Computed values

HSE06 run on NiCu₂SiO₄ (P2/m, monoclinic), -1.6% axial strain in the [001] direction (remark: without LO-TO splitting) finished: highest phonon wavenumber at q = 0 (without LO–TO splitting) = 820 cm^-1
r2SCAN run on IrRh₂Mg (Cmmm, orthorhombic) finished: main component V_zz of the EFG tensor at Mg = 1.31 ×10²¹ V/m², asymmetry parameter of the electric field gradient at Mg = 0.39, unsigned quadrupole coupling constant (QCC) of Mg = 6.29 MHz, highest pure quadrupole resonance frequency of magnesium = 1.84 MHz, main component V_zz of the EFG tensor at Rh = 2.10 ×10²¹ V/m²